DFT results

Calculations on Y3Cu2Ag3 [P-62m, no. 189] with r2SCAN yield a L* (CIELAB colour) of 76, a CIELAB a* (+ red, − green) of 3, a b* (CIELAB color) of 1 and a C* (CIELAB color) of 3.

With PET-OMAD-S (machine-learned potential), we obtain for PbLaO2Br [I4mm, no. 107] a bulk modulus B0 of 37 GPa.

Calculations on TaRhIrZn [I-4m2] with r2SCAN yield an elastic stiffness constant C11 of 333 GPa, an elastic stiffness constant C12 of 200 GPa, an elastic stiffness constant C13 of 220 GPa, an elastic stiffness constant C33 of 362 GPa, an elastic stiffness constant C44 of 131 GPa and an elastic stiffness constant C66 of 160 GPa.

Calculations on YPt2Sn [P21/m] with r2SCAN yield a volume-normalized absorption cross section of a small nanosphere in water (400–700 nm) of 19 μm²/μm³ and a volume-normalized absorption cross section of a small nanosphere in water (700–1350 nm) of 4.5 μm²/μm³.